Simulation summary

* CoVSe3 (space group Ama2): r²SCAN+rVV10 ⟨q_Bader⟩(Co) 0.59 e, ⟨q_Bader⟩(V) 1.40 e, ⟨q_Bader⟩(Se) -0.66 e
* orthorhombic CdTe (space group Pbca): r²SCAN+rVV10 ⟨q_Bader⟩(Cd) 0.62 e, ⟨q_Bader⟩(Te) -0.62 e